Computed values

With DFT-r2SCAN, we obtain for Sr2ScNi3As4 (P-4m2) an ε2^inter(0.5 eV) of 47, an ε2^inter(0.75 eV) of 18, an ε2^inter(1 eV) of 12, an ε2^inter(1.25 eV) of 9.3, an ε2^inter(1.5 eV) of 9.0 and an ε2^inter(2 eV) of 10.

Calculations on HfRhPtZn (F-43m) with DFT-r2SCAN yield an ε2^inter(0.5 eV) of 16, an ε2^inter(0.75 eV) of 14, an ε2^inter(1 eV) of 26, an ε2^inter(1.25 eV) of 27, an ε2^inter(1.5 eV) of 15 and an ε2^inter(2 eV) of 8.3.